Simulation summary

C54 TiGe$_{2}$ (space group Fddd, no. 70), +0.5% biaxial strain parallel to (010) / PBEsol+DMFT / electronic specific heat coefficient 2.895 mJ/(mol K²)
Fe$_{2}$CuS$_{3}$ (space group Pnma, no. 62) / PBEsol+DMFT / electronic specific heat coefficient 19.680 mJ/(mol K²)
NiSc$_{2}$Ca (space group P4/mmm, no. 123) / PBEsol+DMFT / electronic specific heat coefficient 11.684 mJ/(mol K²)
Au$_{2}$Pd$_{4}$PtCu (space group I4/mmm, no. 139) / PBEsol+DMFT / electronic specific heat coefficient 17.760 mJ/(mol K²)